r2SCAN meta-GGA gives Sr3MoO6 (R-3) an effective mass of electrons of 2.00 mₑ. r2SCAN meta-GGA gives AgInO(SO4) (C2/c) a heat of formation of -1.33 eV atom⁻¹. r2SCAN meta-GGA gives FeRhAu2 (P4mm) a Vzz(Fe) of 0.64 ×10²¹ V/m², a η of the EFG at Fe of 0.00, a Vzz(Rh) of 2.36 ×10²¹ V/m² and a η of the EFG at Rh of 0.00. r2SCAN+rVV10 shifted to the HSE06 gap predicts that RbCd2PuCl8 (P-1) has a photon energy at which the direct absorption coefficient reaches 1 μm⁻¹ of 5.18 eV, a theoretical absorption threshold measured from the band-gap energy of 1.55 eV, a photon energy at which the direct absorption coefficient reaches 10 μm⁻¹ of 6.09 eV, an absorption coefficient at 589 nm from direct transitions of 0.00 per μm and a limiting efficiency of a 0.5-micrometre-thick solar cell based on the direct absorption spectrum of 0.2 %.